Calculated properties

Ba2MnTaO6 (space group Pnma)
functional: HSE06
computed E_gap: 2.8 eV

V₂Mo₃Al (space group C2/m, monoclinic)
functional: r2SCAN
optical absorption per unit volume of a small spherical particle in water between 400 and 700 nm: 9.5 μm²/μm³
optical absorption per unit volume of a small spherical particle in water between 700 and 1350 nm: 3.4 μm²/μm³